Calculated properties

When a (001)-oriented Co2Pt surface [I41/amd, #141] (11.0 Å thick film) is calculated with PBEsol+DMFT, the γ is 69.69 mJ/(mol K²).
When MoC [P21/m, #11] is calculated with PBEsol+DMFT, the γ is 2.486 mJ/(mol K²). Experimentally, MoC (phase not stated) has a Sommerfeld coefficient of 4.4 mJ/(mol K²) (nearly stoichiometric, composition closest to 1:1).
We ran PBEsol+DMFT on a (110)-oriented MgNbCo2 surface [P4/mmm, #123] (4.3 Å thick film) and found that its γ is 14.120 mJ/(mol K²).
We ran PBEsol+DMFT on Fe2YO [Imma, #74] and found that its γ is 59.92 mJ/(mol K²).
When RhNiSi3Ge [P21/m, #11] is calculated with PBEsol+DMFT, the γ is 3.030 mJ/(mol K²).
When 1T-PdSe2 [P-3m1, #164] is calculated with PBEsol+DMFT, the γ is 2.970 mJ/(mol K²).
When NiGe [P63/mmc, #194] is calculated with PBEsol+DMFT, the γ is 2.756 mJ/(mol K²).
When a (001) film of WMoIrAg (about 10 Å thick (on the ordered crystal's own axes)) is calculated with PBEsol+DMFT, the γ is 12.880 mJ/(mol K²).
We ran PBEsol+DMFT on Rh7Al [Fm-3m] and found that its γ is 23.328 mJ/(mol K²).
We ran PBEsol+DMFT on La2PdCuSb2O2 [P-4m2] and found that its γ is 8.568 mJ/(mol K²).
When Ni4AgSe8 [F-43m, #216] (+2.4% [111] uniaxial strain) is calculated with PBEsol+DMFT, the γ is 24.66 mJ/(mol K²).
We ran PBEsol+DMFT on a (100)-oriented MoAlSb surface [I4mm, #107] (3.4 Å thick film) and found that its γ is 9.975 mJ/(mol K²).
When TaNb2C2 [P4/mbm, #127] is calculated with PBEsol+DMFT, the γ is 5.900 mJ/(mol K²).
When Y3TiN4 [Cmmm, #65] (keeping the Y3ZrN4 lattice) is calculated with PBEsol+DMFT, the γ is 4.512 mJ/(mol K²).
When Ti2TaV3C4 [P-3m1] (at 16 GPa) is calculated with PBEsol+DMFT, the γ is 19.69 mJ/(mol K²).
When Y2RuCo [Fm-3m, #225] is calculated with PBEsol+DMFT, the γ is 7.380 mJ/(mol K²).
We ran PBEsol+DMFT on YIrFeB2 [I-4m2, #119] and found that its γ is 3.500 mJ/(mol K²).
When FePdS2 [P-6m2, #187] is calculated with PBEsol+DMFT, the γ is 12.412 mJ/(mol K²).
When the (010) surface of AgCuO2 [P21/c] (4.9 Å film) is calculated with PBEsol+DMFT, the γ is 13.924 mJ/(mol K²).
We ran PBEsol+DMFT on Sc2Fe3Ir [R-3m, #166] and found that its γ is 52.050 mJ/(mol K²).
We ran PBEsol+DMFT on ZrTiSe4 [P2/m, #10] (-3% biaxial strain in (001), no Poisson relaxation) and found that its γ is 1.992 mJ/(mol K²).
We ran PBEsol+DMFT on TiCo6Pt5 [Cmmm] and found that its γ is 169.9 mJ/(mol K²).
When a (11-20)-oriented LaRuCo2 surface [R3m, #160] (6.2 Å thick film) is calculated with PBEsol+DMFT, the γ is 95.32 mJ/(mol K²).
We ran PBEsol+DMFT on ZrNbSb [I4/mmm, #139] and found that its γ is 4.071 mJ/(mol K²).